Simulation summary

compound & symmetry & case & method & result \\
\hline
minrecordite CaZn(CO₃)₂ & - & Hᵢ & HSE06 & transition level (-/+) above Ev 3.29 eV; transition level (-/+) below Ec 2.89 eV \\
PdPt2Cu & P4/mmm & - & r2SCAN & Vzz(Pd) 1.04 ×10²¹ V/m²; Pd quadrupolar asymmetry parameter ηQ 0.00; magnitude of the Pd quadrupole coupling constant 16.6 MHz; Pd NQR frequency ν_NQR (highest line) 4.97 MHz; Vzz(Cu) -0.67 ×10²¹ V/m²; Cu quadrupolar asymmetry parameter ηQ 0.00 \\